First-principles data

When trigonal NaTlSnBr$_6$ [P$\bar{3}$1c] is calculated with r2SCAN+rVV10 shifted to the HSE06 gap, the calculated energy difference ΔE (absorption onset minus band gap) is 0.10 eV, the photon energy at which the direct absorption coefficient reaches 10 μm⁻¹ is 2.55 eV, the α$_{direct}$ at λ = 589 nm is 0.00 per μm and the ideal solar cell efficiency η (thickness L = 0.5 μm, direct absorption) is 13.5 %.

When monoclinic RbCaTiBr$_6$ [C2/c] is calculated with r2SCAN+U+rVV10 shifted to the HSE06 gap, the calculated energy difference ΔE (absorption onset minus band gap) is 0.13 eV, the photon energy at which the direct absorption coefficient reaches 10 μm⁻¹ is 4.01 eV, the α$_{direct}$ at λ = 589 nm is 0.00 per μm and the ideal solar cell efficiency η (thickness L = 0.5 μm, direct absorption) is 2.1 %.

When triclinic NiCr$_2$V$_3$(PO$_4$)$_6$ [P1] is calculated with r2SCAN+U shifted to the HSE06 gap, the calculated energy difference ΔE (absorption onset minus band gap) is 0.01 eV, the photon energy at which the direct absorption coefficient reaches 10 μm⁻¹ is 1.80 eV, the α$_{direct}$ at λ = 589 nm is 0.75 per μm and the ideal solar cell efficiency η (thickness L = 0.5 μm, direct absorption) is 17.4 %.

We ran r2SCAN+rVV10 shifted to the HSE06 gap on GaAlSb2 [I-42d] and found that its calculated energy difference ΔE (absorption onset minus band gap) is 0.23 eV, its photon energy at which the direct absorption coefficient reaches 10 μm⁻¹ is 2.30 eV, its α$_{direct}$ at λ = 589 nm is 3.9 per μm and its ideal solar cell efficiency η (thickness L = 0.5 μm, direct absorption) is 24.0 %.

We ran r2SCAN shifted to the HSE06 gap on monoclinic Li$_2$LaYSe$_4$ [P2/m] and found that its calculated energy difference ΔE (absorption onset minus band gap) is 0.82 eV, its photon energy at which the direct absorption coefficient reaches 10 μm⁻¹ is 3.32 eV, its α$_{direct}$ at λ = 589 nm is 0.00 per μm and its ideal solar cell efficiency η (thickness L = 0.5 μm, direct absorption) is 2.5 %.

When rhombohedral Rb$_3$Ac$_3$PaSe$_8$ [R$\bar{3}$m] is calculated with r2SCAN+rVV10 shifted to the HSE06 gap, the calculated energy difference ΔE (absorption onset minus band gap) is 1.93 eV, the photon energy at which the direct absorption coefficient reaches 10 μm⁻¹ is 4.42 eV, the α$_{direct}$ at λ = 589 nm is 0.00 per μm and the ideal solar cell efficiency η (thickness L = 0.5 μm, direct absorption) is 5.9 %.

We ran r2SCAN+rVV10 shifted to the HSE06 gap on BaAsS2 [C2] and found that its calculated energy difference ΔE (absorption onset minus band gap) is 0.49 eV, its photon energy at which the direct absorption coefficient reaches 10 μm⁻¹ is 2.85 eV, its α$_{direct}$ at λ = 589 nm is 0.00 per μm and its ideal solar cell efficiency η (thickness L = 0.5 μm, direct absorption) is 8.2 %.

When triclinic RbUI$_2$Br$_8$ [P$\bar{1}$] is calculated with r2SCAN+rVV10 shifted to the HSE06 gap, the calculated energy difference ΔE (absorption onset minus band gap) is 0.08 eV, the photon energy at which the direct absorption coefficient reaches 10 μm⁻¹ is 3.14 eV, the α$_{direct}$ at λ = 589 nm is 0.00 per μm and the ideal solar cell efficiency η (thickness L = 0.5 μm, direct absorption) is 17.3 %.

We ran r2SCAN shifted to the HSE06 gap on tetragonal Au$_4$SiP$_8$ [I4$_1$/a] and found that its calculated energy difference ΔE (absorption onset minus band gap) is 0.43 eV, its photon energy at which the direct absorption coefficient reaches 10 μm⁻¹ is 1.83 eV, its α$_{direct}$ at λ = 589 nm is 37 per μm and its ideal solar cell efficiency η (thickness L = 0.5 μm, direct absorption) is 20.9 %.

When alpha-mercury diiodide [P4$_2$/nmc] is calculated with r2SCAN+rVV10 shifted to the HSE06 gap, the calculated energy difference ΔE (absorption onset minus band gap) is 0.04 eV, the photon energy at which the direct absorption coefficient reaches 10 μm⁻¹ is 2.98 eV, the α$_{direct}$ at λ = 589 nm is 1.1 per μm and the ideal solar cell efficiency η (thickness L = 0.5 μm, direct absorption) is 19.5 %.

When tetragonal Tl$_2$BiCuCl$_6$ [I4mm] is calculated with r2SCAN+rVV10 shifted to the HSE06 gap, the calculated energy difference ΔE (absorption onset minus band gap) is 0.97 eV, the photon energy at which the direct absorption coefficient reaches 10 μm⁻¹ is 3.08 eV, the α$_{direct}$ at λ = 589 nm is 0.00 per μm and the ideal solar cell efficiency η (thickness L = 0.5 μm, direct absorption) is 2.7 %.

When C38H18O12S2 [P-1] is calculated with r2SCAN+rVV10 shifted to the HSE06 gap, the calculated energy difference ΔE (absorption onset minus band gap) is 0.06 eV, the photon energy at which the direct absorption coefficient reaches 10 μm⁻¹ is 2.86 eV, the α$_{direct}$ at λ = 589 nm is 0.00 per μm and the ideal solar cell efficiency η (thickness L = 0.5 μm, direct absorption) is 12.2 %.

When monoclinic Ca$_6$Bi$_3$P [P2$_1$/c] is calculated with r2SCAN+rVV10 shifted to the HSE06 gap, the calculated energy difference ΔE (absorption onset minus band gap) is 0.24 eV, the photon energy at which the direct absorption coefficient reaches 10 μm⁻¹ is 1.78 eV, the α$_{direct}$ at λ = 589 nm is 23 per μm and the ideal solar cell efficiency η (thickness L = 0.5 μm, direct absorption) is 26.4 %.

We ran r2SCAN shifted to the HSE06 gap on hexagonal YZn$_3$P$_3$ [P6$_3$/mmc] and found that its calculated energy difference ΔE (absorption onset minus band gap) is 1.28 eV, its photon energy at which the direct absorption coefficient reaches 10 μm⁻¹ is 2.41 eV, its α$_{direct}$ at λ = 589 nm is 1.8 per μm and its ideal solar cell efficiency η (thickness L = 0.5 μm, direct absorption) is 5.7 %.

When AgFeOSe [P4/nmm] is calculated with r2SCAN shifted to the HSE06 gap, the calculated energy difference ΔE (absorption onset minus band gap) is 0.86 eV, the photon energy at which the direct absorption coefficient reaches 10 μm⁻¹ is 1.58 eV, the α$_{direct}$ at λ = 589 nm is 53 per μm and the ideal solar cell efficiency η (thickness L = 0.5 μm, direct absorption) is 6.8 %.

When monoclinic Bi$_2$SnS$_4$ [C2/m] is calculated with r2SCAN+rVV10 shifted to the HSE06 gap, the calculated energy difference ΔE (absorption onset minus band gap) is 0.39 eV, the photon energy at which the direct absorption coefficient reaches 10 μm⁻¹ is 1.88 eV, the α$_{direct}$ at λ = 589 nm is 15 per μm and the ideal solar cell efficiency η (thickness L = 0.5 μm, direct absorption) is 18.6 %.

We ran r2SCAN+rVV10 shifted to the HSE06 gap on CsNa2Sb [Pmmn] and found that its calculated energy difference ΔE (absorption onset minus band gap) is 0.26 eV, its photon energy at which the direct absorption coefficient reaches 10 μm⁻¹ is 2.10 eV, its α$_{direct}$ at λ = 589 nm is 10 per μm and its ideal solar cell efficiency η (thickness L = 0.5 μm, direct absorption) is 26.8 %.

We ran r2SCAN shifted to the HSE06 gap on monoclinic KNa$_3$Ag$_2$As$_2$ [Pm] and found that its calculated energy difference ΔE (absorption onset minus band gap) is 0.51 eV, its photon energy at which the direct absorption coefficient reaches 10 μm⁻¹ is 1.87 eV, its α$_{direct}$ at λ = 589 nm is 23 per μm and its ideal solar cell efficiency η (thickness L = 0.5 μm, direct absorption) is 19.8 %.

When Cs2AcBiS4 [#10] is calculated with r2SCAN shifted to the HSE06 gap + spin-orbit coupling, the calculated energy difference ΔE (absorption onset minus band gap) is 0.38 eV, the photon energy at which the direct absorption coefficient reaches 10 μm⁻¹ is 2.79 eV, the α$_{direct}$ at λ = 589 nm is 0.00 per μm and the ideal solar cell efficiency η (thickness L = 0.5 μm, direct absorption) is 11.2 %.